First-principles data

Calculations on trigonal ZrTa2C3 (P-3m1) with r²SCAN yield a volume of the conventional unit cell (Z = 1) of 70.08 Å³ and a volume per atom of 11.68 Å³.
With MACE-MPA-0 (machine-learned potential), we obtain for tetragonal Pb2HfO4 (P42/mbc) a cell volume V (Z = 4) of 522.2 Å³.
With r²SCAN+D3(BJ)-ATM, we obtain for cubic CuPd2In (Fm-3m) a unit-cell volume of 242.0 Å³ and a number of atoms in the cell of 16.
With r²SCAN, we obtain for tetragonal MnRh14Pt (P4/mmm) a cell volume of 221.3 Å³ and a number of atoms in the cell of 16.
With r²SCAN, we obtain for monoclinic Cd4Hg2S3Te3 (Cm) a conventional cell volume (Z = 2) of 724.7 Å³ and a volume per atom of 30.20 Å³.
Calculations on tetragonal Sc2HfZr3Zn6 (I4mm) with GGA-PBEsol yield a unit-cell volume of 425.9 Å³ and a number of formula units Z of 2.
Calculations on trigonal Sc2O2Se (P-3m1) with rVV10 yield a cell volume of 73.89 Å³, a number of atoms in the cell of 5 and a volume per atom of 14.78 Å³.
Calculations on monoclinic Cu4Ag2PdIn3Sn2 (Pm) with PET-OMAD-S (machine-learned potential) yield a conventional cell volume of 455.4 Å³, a number of atoms in the cell of 24 and a volume per atom of 18.98 Å³.